Calculated properties

With DFT-r2SCAN, we obtain for Al2ZrZn3Ir6 (#71) a density of states N(E) averaged over approximately EF ± 0.4 eV of 0.214 states/eV per atom, a max. Γ phonon freq. (computed cell) of 326.4 cm⁻¹ and a mixing energy relative to Ir2ZnAl and Ir2ZnZr in the Fm-3m structure of -2.377 meV atom⁻¹.